Simulation summary

Hf$_2$BCl$_2$ (R$\bar{3}$m, no. 166)
functional: r²SCAN+rVV10
unscreened plasma energy of free electrons: 4.01 eV
least unscreened plasma energy over polarisations: 0.42 eV
lowest plasmon: 11.71 eV
interband onset: 1.26 eV
sunlight absorbed by an opaque piece: 61 %

CaB$_2$C$_2$ (Pnnm, no. 58)
functional: r2SCAN
theoretical smallest direct gap: 0.460 eV

melt-quenched amorphous Sb$_{0.31}$Se$_{0.56}$S$_{0.13}$
functional: r²SCAN+rVV10
remark: a learned potential made the glass; this method failed its lab check; its conductivities tend to be low
Allen-Feldman thermal conductivity (100 K): 0.156 W/(m K)
Allen-Feldman thermal conductivity (150 K): 0.164 W/(m K)
Allen-Feldman thermal conductivity (200 K): 0.168 W/(m K)
Allen-Feldman thermal conductivity (250 K): 0.169 W/(m K)
Allen-Feldman thermal conductivity (400 K): 0.171 W/(m K)
Allen-Feldman thermal conductivity (500 K): 0.172 W/(m K)

Ba$_3$SeO$_6$ (R$\bar{3}$, no. 148)
functional: r2SCAN
shear modulus: 25.4 GPa
Young's modulus: 70.5 GPa
Poisson ratio: 0.39
density: 6.15 g/cm³
hydrostatic bulk modulus: 106 GPa
universal anisotropy index: 4.1